Simulation summary

LDA gives PdNiGeSi (space group Pm) a volume of the conventional unit cell of 108.7 Å³, a number of formula units Z of 2 and a volume per atom of 13.59 Å³.
r2SCAN predicts that ZrFe5 (space group P63mc, hexagonal) has a volume of the conventional unit cell (12 atoms) of 163.6 Å³.
r2SCAN gives CuSbTe (space group Pnma, orthorhombic) a volume of the conventional unit cell (Z = 4) of 342.1 Å³ and a volume per atom of 28.51 Å³.
PBEsol gives KAuCdSe2 (space group P2/c, monoclinic) a volume of the conventional unit cell (10 atoms) of 277.7 Å³ and a volume per atom of 27.77 Å³.